Simulation summary

Ru host with Tc solute at T = 600 K | DFT-r2SCAN | Gibbs free energy of grain boundary segregation -0.059 eV | strongest segregation energy -0.039 eV | volume increase per atom of solute in solid solution 0.577 Å³
Al host with F solute at T = 800 K | DFT-r2SCAN | Gibbs free energy of grain boundary segregation -0.793 eV | strongest segregation energy -0.688 eV | volume increase per atom of solute in solid solution 4.626 Å³